First-principles data

According to r2SCAN, Sc5Cu2Te (space group I4/mcm) has a hull distance of 2 meV atom⁻¹, a cohesive energy per atom of 4.27 eV per atom, a DOS at the Fermi level of 0.42 per eV per atom, a bare Sommerfeld coefficient of 7.92 mJ/(mol K²), a calculated density of 4.86 g/cm^3 and an energy of formation including the spin-orbit interaction of -0.489 eV per atom.